First-principles data

Calculations on FePd2O6 (space group P-31m) with r2SCAN+rVV10 yield a computed layer band gap of 0.72 eV and a computed layer least direct gap of 0.74 eV.
With r2SCAN+rVV10, we obtain for As1 Sb3 Te6 (space group P2_1/m) a computed layer band gap of 0.31 eV, a computed layer least direct gap of 0.53 eV and a computed layer band gap with spin-orbit coupling of 0.31 eV.